Simulation summary

With r2SCAN+rVV10, we obtain for MgSi2P2Cl2 [R-3m] a conventional cell volume (hexagonal axes) of 449.4 Å³ and a number of atoms in the cell of 21.
With DFT-PBEsol, we obtain for In2AlN3 [P-3m1] a unit-cell volume of 66.84 Å³ and a number of formula units Z of 1.
Calculations on Cu2GaAlO4 [C2/m, no. 12] with SevenNet-0+D3(BJ) (machine-learned potential) yield a unit cell volume of 168.6 Å³, a number of formula units Z of 2 and a volume per atom of 10.53 Å³.
With MACE-MPA-0 (machine-learned potential), we obtain for iron mononitride [Fm-3m, no. 225] (remark: not the ground state) a conventional cell volume of 68.28 Å³ and a number of atoms in the cell of 8.
With PET-OMAD-S (machine-learned potential), we obtain for In4AsP3 [Pm-3m, no. 221] a cell volume of 167.4 Å³ and a number of formula units Z of 1.
With DFT-r2SCAN, we obtain for CuSc5Se8 [F-43m] a unit cell volume of 1363 Å³ and a number of formula units Z of 4.
Calculations on tungsten [P6/mmm, no. 191] with DFT-PBEsol yield a conventional cell volume of 48.23 Å³ and a number of atoms in the cell of 3.
With PET-OMat-S (machine-learned potential), we obtain for rock-salt iron(II) oxide a unit cell volume (8 atoms) of 84.74 Å³.
With DFT-PBEsol, we obtain for MoPdS4 [P21/c] a volume of the conventional unit cell (12 atoms) of 193.4 Å³ and a volume per atom of 16.11 Å³.
With SevenNet-l3i5+D3(BJ) (machine-learned potential), we obtain for GaBNP [R3m, no. 160] a unit-cell volume (hexagonal axes) of 140.5 Å³ and a number of atoms in the cell of 12.
With DFT-r2SCAN, we obtain for Hf2TiSiO8 [Cmm2, no. 35] a unit cell volume of 256.4 Å³, a number of atoms in the cell of 24 and a volume per atom of 10.69 Å³.
Calculations on UFeAs2 [P4/nmm, no. 129] with DFT-PBEsol yield a conventional cell volume (8 atoms) of 132.7 Å³.
With DFT (LDA), we obtain for copper aluminum disulfide [P3m1, no. 156] a unit-cell volume of 63.04 Å³, a number of formula units Z of 1 and a volume per atom of 15.76 Å³.
Calculations on NaMnO3 [R-3, no. 148] with r2SCAN+U yield a unit cell volume (hexagonal axes, Z = 6) of 335.1 Å³.
Calculations on PtCu2Al3 [P-3m1, no. 164] with BEEF-vdW yield a volume of the conventional unit cell (6 atoms) of 83.63 Å³.
Calculations on Sr2AuN [Cmcm, no. 63] with DFT-PBE yield a unit cell volume (Z = 4) of 384.0 Å³.
With DFT-r2SCAN, we obtain for gallium [Cmcm, no. 63] a unit cell volume of 72.52 Å³ and a number of atoms in the cell of 4.
With SevenNet-l3i5 (machine-learned potential), we obtain for Zn4Se3Te [P3m1, no. 156] a unit cell volume of 201.6 Å³ and a number of atoms in the cell of 8.
With HSEsol, we obtain for LaAgSe2 [Amm2] a unit-cell volume (Z = 2) of 202.3 Å³.
Calculations on Rb3K3MnBr8 [R-3m] with r2SCAN+U+rVV10 yield a cell volume (hexagonal axes) of 1719 Å³ and a number of formula units Z of 3.
With HSEsol, we obtain for Co4InNi [P-6m2, no. 187] (remark: doubtful) a unit cell volume (6 atoms) of 80.03 Å³.
Calculations on Ti3VO5 [Cm, no. 8] with DFT-r2SCAN yield a volume of the unit cell of 181.8 Å³ and a number of formula units Z of 2.
Calculations on magnesium oxide [P63/m, no. 176] with DFT-r2SCAN yield a unit cell volume (Z = 6) of 170.6 Å³.
With DFT-r2SCAN, we obtain for LaIrSi2 [Cmcm, no. 63] a volume of the conventional unit cell of 310.9 Å³, a number of formula units Z of 4 and a volume per atom of 19.43 Å³.
Calculations on Ga6AlAsSb6 [Imm2, no. 44] with PET-MAD-S 1.6 (machine-learned potential) yield a conventional cell volume (28 atoms) of 783.9 Å³.
With DFT-r2SCAN, we obtain for SnPbSi6 [P-42m] a cell volume V of 190.5 Å³ and a number of formula units Z of 1.
With DFT-r2SCAN, we obtain for germanium-III a unit cell volume of 250.8 Å³ and a number of atoms in the cell of 12.
With GFN1-xTB (tight binding), we obtain for SnSi3Ge3C [Cm] a conventional cell volume of 325.7 Å³, a number of atoms in the cell of 16 and a volume per atom of 20.35 Å³.
Calculations on Ge3Si2C [Cm, no. 8] with DFT-r2SCAN yield a volume of the conventional unit cell of 210.8 Å³ and a number of formula units Z of 2.
With DFT-r2SCAN, we obtain for WBeB [Pnma] a unit-cell volume (Z = 4) of 113.5 Å³.
Calculations on LiNb8O10 [I41/amd, no. 141] with r2SCANh yield a conventional cell volume of 934.8 Å³ and a number of atoms in the cell of 76.
Calculations on TiCrO3 [R-3, no. 148] with MACE-MPA-0 (machine-learned potential) yield a cell volume V (hexagonal axes, 30 atoms) of 333.1 Å³ and a volume per atom of 11.10 Å³.